{"compound": "O2 Pd1 Rb5 Te1", "space_group": "No. 123", "method": "DFT-HSE06", "HSE06 birefringence at 248 nm": 0.053, "HSE06 refractive index at 248 nm": 2.04}